Crystal & Space group & Theory & Result \\
\hline
BaAg6In12 & R-3m & r2SCAN & unscreened Drude plasma frequency ħω_p 4.90 eV; unscreened plasma energy (minimum over polarisation directions) 4.11 eV; energy of the lowest-lying plasmon 10.05 eV; plasmonic FOM (−Re ε/Im ε) at 633 nm 1.7; solar absorptance at zero transmittance 18 %; fraction of daylight transmitted by a 10-nm-thick film 21 % \\
La$_2$Mg$_{15}$Zn$_2$ & R$\bar{3}$m, no. 166 & r2SCAN & unscreened Drude plasma frequency ħω_p 3.01 eV; unscreened plasma energy (minimum over polarisation directions) 2.92 eV; energy of the lowest-lying plasmon 10.72 eV; plasmonic FOM (−Re ε/Im ε) at 633 nm 0.92; solar absorptance at zero transmittance 28 %; fraction of daylight transmitted by a 10-nm-thick film 21 % \\
Ta$_3$Cr$_8$Al & P3m1, no. 156 & r2SCAN & unscreened Drude plasma frequency ħω_p 2.87 eV; unscreened plasma energy (minimum over polarisation directions) 2.45 eV; energy of the lowest-lying plasmon 21.30 eV; solar absorptance at zero transmittance 38 %; fraction of daylight transmitted by a 10-nm-thick film 11 %; spectral width of the indefinite-permittivity range 0.00 eV \\
Tb$_2$BiO$_2$ & I4/mmm, no. 139 & r2SCAN & unscreened Drude plasma frequency ħω_p 4.76 eV; unscreened plasma energy (minimum over polarisation directions) 0.26 eV; energy of the lowest-lying plasmon 2.31 eV; photon-energy span of the clear window above the plasmon 0.43 eV; solar absorptance at zero transmittance 46 % \\